Simulation summary

barium ruthenium niobium oxide Ba2RuNbO6 (P4/mmm) | vdW-DF2 (remark: another spin order may be lower) | total spin moment 1.14 μB per formula unit
VHf2S2Se4 (C2) | r²SCAN+rVV10 (remark: another spin order may be lower) | total spin moment 1.07 μB per formula unit
YTiTa2O8 (P2) | hybrid DFT (HSE06) (remark: another spin order may be lower) | total spin moment 1.00 μB per formula unit
magnesium gallium nitride Mg3Ga2N4 (P-3m1) | DFT (r2SCAN) | total spin moment 0.00 μB per formula unit
B20 RhSi (P2_13) | DFT (r2SCAN) | total spin moment 0.00 μB per formula unit
SrPt4Si4 (I422) | DFT (r2SCAN) | total spin moment 0.00 μB per formula unit
silver manganese aluminum telluride Ag8MnAl7Te16 (I-4) | HSEsol | total spin moment 4.04 μB per formula unit
intermetallic KCaBi (Pnma) | DFT (r2SCAN) | total spin moment 0.00 μB per formula unit
bismuth scandium tantalum sulfide Bi15Sc16TaS48 (R3) | DFT (r2SCAN) (remark: the magnetic order is undecided) | total spin moment 2.00 μB per formula unit
BeMn2O3 (Imm2) | hybrid DFT (HSE06) (remark: not the ground state) | total spin moment 10.00 μB per formula unit
cesium chromium fluoride CsCrF4 (P-62m) | r²SCAN+U+rVV10 | total spin moment 0.00 μB per formula unit
chromium vanadium oxide Cr3VO6 (R3) | DFT (PBE) | total spin moment 1.0 μB per formula unit